Simulation summary

## Na$_3$BaCa$_2$P$_2$Sb (#38)
DFT-r2SCAN results
remark: doubtful
direction-averaged optical dielectric constant: 7.661
zero-frequency electronic refractive index (directional average): 2.768

## gallium(III) sulfide (#70)
r²SCAN+D3(BJ) results
remark: doubtful
direction-averaged optical dielectric constant: 8.228
zero-frequency electronic refractive index (directional average): 2.868
observed: Ga2S3 (γ, F-43m): electronic permittivity 5.8 (298 K, infrared reflectivity)

## Mg2Cd2Te3S (Pm)
DFT-PBEsol results
direction-averaged optical dielectric constant: 6.138
zero-frequency electronic refractive index (directional average): 2.478

## magnesium tantalum nitride (Mg$_2$TaN$_3$) (#12)
DFT-PBEsol results
direction-averaged optical dielectric constant: 8.258
zero-frequency electronic refractive index (directional average): 2.874

## K$_4$H$_2$SeSI$_2$ (#6)
r²SCAN+D3(BJ)-ATM results
direction-averaged optical dielectric constant: 2.817
zero-frequency electronic refractive index (directional average): 1.679

## potassium niobium sulfide (KNbS$_3$) (#148)
DFT-PBEsol results
remark: doubtful
direction-averaged optical dielectric constant: 7.985
zero-frequency electronic refractive index (directional average): 2.826

## sellaite (magnesium fluoride)
r²SCAN+D4 results
direction-averaged optical dielectric constant: 1.953
zero-frequency electronic refractive index (directional average): 1.397
birefringence (n$_e$ − n$_o$): 0.013
observed: electronic permittivity 1.9 (rutile), refractive index 1.38 (at 500 nm), size of the birefringence 0.012 (single crystal, at 589.3 nm)

## KNa$_2$TlBr$_2$Cl$_2$ (#10)
DFT-PBEsol results
direction-averaged optical dielectric constant: 3.169
zero-frequency electronic refractive index (directional average): 1.780

## RbCs2As (Fm-3m)
DFT-PBEsol results
remark: doubtful
direction-averaged optical dielectric constant: 7.803
zero-frequency electronic refractive index (directional average): 2.793

## Cs$_2$SeS$_2$ (#36)
N12 results
remark: doubtful
direction-averaged optical dielectric constant: 3.985
zero-frequency electronic refractive index (directional average): 1.996

## titanium dioxide (#205), in the unit cell of GeO$_2$
DFT-r2SCAN results
direction-averaged optical dielectric constant: 8.295
zero-frequency electronic refractive index (directional average): 2.880
birefringence (n$_e$ − n$_o$): 0.000
observed: unstrained TiO2 (anatase, I41/amd): refractive index 2.6 (at 589 nm, single value); unstrained TiO2 (rutile, P42/mnm): electronic permittivity 7.37 (weighted mean over directions), size of the birefringence 0.279 (single crystal, at 650 nm)

## strontium gold phosphide (Sr$_2$AuP) (#225)
DFT-PBEsol results
remark: doubtful
direction-averaged optical dielectric constant: 23.32
zero-frequency electronic refractive index (directional average): 4.829

## lanthanum scandium indium nitride (La$_2$Sc$_3$In$_2$N$_7$) (#160), in the unit cell of Y$_2$Sc$_3$In$_2$N$_7$
DFT-PBEsol results
remark: doubtful
direction-averaged optical dielectric constant: 11.81
zero-frequency electronic refractive index (directional average): 3.437

## Li$_2$CaCl$_2$Br$_2$ (#65)
DFT (LDA) results
direction-averaged optical dielectric constant: 3.156
zero-frequency electronic refractive index (directional average): 1.777

## La$_2$C$_2$SO (#8)
DFT-PBEsol results
direction-averaged optical dielectric constant: 5.496
zero-frequency electronic refractive index (directional average): 2.344

## Ca₂AuN (No. 166)
HLE16 results
direction-averaged optical dielectric constant: 7.716
zero-frequency electronic refractive index (directional average): 2.778

## BiSb$_3$O$_8$ (#5), +1% biaxial strain parallel to (001)
r²SCAN+D4 results
direction-averaged optical dielectric constant: 4.897
zero-frequency electronic refractive index (directional average): 2.213

## cesium silver titanium sulfide (Cs$_2$Ag$_2$TiS$_4$) (#21)
DFT-r2SCAN results
direction-averaged optical dielectric constant: 4.511
zero-frequency electronic refractive index (directional average): 2.124

## Ag$_2$SiSe$_3$ (#36)
EV93 results
remark: doubtful
direction-averaged optical dielectric constant: 7.575
zero-frequency electronic refractive index (directional average): 2.752

## CsGaSe2 (C2)
r²SCAN+D3(BJ)-ATM results
direction-averaged optical dielectric constant: 3.608
zero-frequency electronic refractive index (directional average): 1.899

## BeInAlSe$_2$S$_2$ (#5)
DFT-PBEsol results
direction-averaged optical dielectric constant: 6.428
zero-frequency electronic refractive index (directional average): 2.535

## CsSiH$_2$ (#5)
r²SCAN+D4 results
direction-averaged optical dielectric constant: 3.208
zero-frequency electronic refractive index (directional average): 1.791

## cesium yttrium indium bromide (CsYIn$_2$Br$_6$) (#146)
DFT-r2SCAN results
direction-averaged optical dielectric constant: 3.465
zero-frequency electronic refractive index (directional average): 1.861

## CsKRb$_2$Mg$_4$Bi$_4$ (#107), in the unit cell of CsKRb$_2$Mg$_4$Sb$_4$
DFT-r2SCAN results
remark: doubtful
direction-averaged optical dielectric constant: 7.859
zero-frequency electronic refractive index (directional average): 2.803

## francium magnesium iodide (FrMgI$_3$) (#194)
DFT-PBEsol results
direction-averaged optical dielectric constant: 3.894
zero-frequency electronic refractive index (directional average): 1.973
birefringence (n$_e$ − n$_o$): 0.010

## grossite (calcium dialuminate)
DFT-PBEsol results
direction-averaged optical dielectric constant: 2.867
zero-frequency electronic refractive index (directional average): 1.693
observed: refractive index 1.64 (single crystal, approximate, 0.4% Nd)

## KCuF6 (R-3)
DFT-PBEsol results
remark: doubtful
direction-averaged optical dielectric constant: 3.892
zero-frequency electronic refractive index (directional average): 1.973

## Ba$_4$SnGeSeS$_7$ (#1)
r²SCAN+D3(BJ)-ATM results
direction-averaged optical dielectric constant: 4.657
zero-frequency electronic refractive index (directional average): 2.158

## SrCdO2 (Pnma)
DFT-r2SCAN results
remark: doubtful
direction-averaged optical dielectric constant: 4.491
zero-frequency electronic refractive index (directional average): 2.119

## potassium silver gold chloride (K$_3$AgAu$_2$Cl$_6$) (#12)
DFT-r2SCAN results
direction-averaged optical dielectric constant: 2.340
zero-frequency electronic refractive index (directional average): 1.530